Crystal  Space group  System  Method  Remark  Highest phonon wavenumber at q = 0 (without LO–TO splitting) [cm-1]
AuCa4Cu  I422, #97  -  PET-MAD-S 1.6 (machine-learned potential)  without LO-TO splitting  191
NbNi2  I4/mmm, #139  -  PBEsol  without LO-TO splitting  244
ordered Ta0.25Nb0.75NO  Cm, #8  -  PBEsol  without LO-TO splitting  919
Al3PSb2  I-4m2, #119  P = 1.5 GPa  PBEsol  without LO-TO splitting  388
CHf3N3Ti  I4mm, #107  -  PET-OMat-S (machine-learned potential)  without LO-TO splitting  623
As4BiLa5  R-3m, #166  -  PET-OMat-S (machine-learned potential)  without LO-TO splitting  171
ordered CaYO2I0.5Br0.5  P4mm, #99  -  SevenNet-0 (machine-learned potential)  without LO-TO splitting  503
CsCl-type AlIr  -  -0.75% strain applied along the [001] axis  r2SCAN  without LO-TO splitting  297
Mg2P2Sr  P-3m1, #164  -  r2SCAN  without LO-TO splitting  313
C2HfNb3P2  P3m1, #156  -  PET-MAD-S 1.6 (machine-learned potential)  without LO-TO splitting  561